Simulation summary

formula; space group; method; result
ThAu2Hg; Cmcm, #63; DFT-r2SCAN; net magnetization 0.00 μB per atom
antifluorite Na2O; -; HSE06@PBE; calculated bandgap energy 3.48 eV
CsLa3O5; R3m, #160; DFT-HSE06; calculated bandgap energy 4.16 eV
BaCo2F6; Fm-3m, #225; r2SCAN+U; heat of formation -2.95 eV atom⁻¹